## rhombohedral YNi4GaAl2 [R-3m, No. 166]
MACE-MPA-0 (machine-learned potential) results
unit-cell volume (hexagonal axes): 352.5 Å³
number of atoms in the cell: 24